Calculated properties

formula & symmetry & theory & remark & result \\
\hline
Cl3 In1 K1 & R$\bar{3}$, rhombohedral & PBEsol & - & unit cell volume (hexagonal axes, 30 atoms) 913.3 Å³; volume per atom 30.44 Å³ \\
O7 Si2 Sn1 Ti1 & C2, monoclinic & r²SCAN & - & unit cell volume (22 atoms) 259.2 Å³ \\
Ba2 Nb1 O4 & I4/mmm, tetragonal & PBEsol & - & unit cell volume 221.5 Å³; number of formula units Z 2 \\
NaMoO2 & R-3m & r2SCAN+U & - & unit cell volume (hexagonal axes, Z = 3) 140.5 Å³ \\
Ir2 Mg1 Ni1 Zn2 Zr3 & Amm2, orthorhombic & SOGGA & - & unit cell volume 298.3 Å³; number of atoms in the cell 18 \\
Co6Zn3Al2Ga & Cmmm & r²SCAN & - & unit cell volume (Z = 2) 272.2 Å³ \\
Ge1 Mn5 Ni1 Sn1 & Amm2, orthorhombic & PBE & - & unit cell volume (16 atoms) 206.8 Å³ \\
tetragonal KNbO$_{3}$ & - & TPSS & - & unit cell volume 67.20 Å³; number of formula units Z 1 \\
Bi2 S1 Te2 & R3m, rhombohedral & LDA & - & unit cell volume (hexagonal axes) 447.1 Å³; number of formula units Z 3 \\
Br3 Cs2 Rb1 & I4/mmm, tetragonal & PBE & - & unit cell volume 578.4 Å³; number of formula units Z 2 \\
O2 Si1 & I4$_{1}$/amd, tetragonal & PBEsol & - & unit cell volume (Z = 4) 105.1 Å³ \\
Mo1 Nb1 Re1 S8 W1 & Pmm2, orthorhombic & GFN1-xTB (tight binding) & doubtful: it relaxed to a cell whose proportions differ from the given one's by over 8% & unit cell volume 202.3 Å³; number of formula units Z 1 \\
Fe4 P2 Th1 & P4$_{2}$/mnm, tetragonal & r²SCAN & - & unit cell volume 202.9 Å³; number of atoms in the cell 14 \\
Cr1 F7 K1 Rb2 & P4/mbm, tetragonal & PBE+U & - & unit cell volume (22 atoms) 400.0 Å³ \\
Co2 Si3 Sm3 & Cmcm, orthorhombic & PBE & - & unit cell volume 616.6 Å³; number of formula units Z 4; volume per atom 19.27 Å³ \\
HfNbSe4 & P2/m & PBE+D3(BJ) & - & unit cell volume 133.1 Å³; number of atoms in the cell 6; volume per atom 22.18 Å³ \\
Nb1 Pt1 Ta2 & Fm$\bar{3}$m, cubic & r²SCAN & - & unit cell volume (16 atoms) 272.3 Å³; volume per atom 17.02 Å³ \\
CdS2O7 & P21/c & r2SCANh & - & unit cell volume (40 atoms) 664.0 Å³ \\
Fe5O8 & P21/c & r2SCAN+U & - & unit cell volume 262.6 Å³; number of formula units Z 2; volume per atom 10.10 Å³ \\
Rh1 Ru1 Si1 & Pnma, orthorhombic & r²SCAN & - & unit cell volume 156.5 Å³; number of formula units Z 4; volume per atom 13.04 Å³ \\
P4 V3 W1 & P$\bar{3}$m1, trigonal & PBEsol & - & unit cell volume (Z = 1) 106.0 Å³; volume per atom 13.25 Å³ \\
FePt5Zn4 & P4/mmm & MACE-MPA-0 (machine-learned potential) & - & unit cell volume 144.5 Å³; number of formula units Z 1 \\
Sb3 Sn1 & R$\bar{3}$m, rhombohedral & r²SCAN & - & unit cell volume (hexagonal axes) 736.9 Å³; number of formula units Z 6 \\
O6 Pb2 Sn1 Ti1 & P4/mmm, tetragonal & SevenNet-0 (machine-learned potential) & - & unit cell volume 133.0 Å³; number of formula units Z 1; volume per atom 13.30 Å³ \\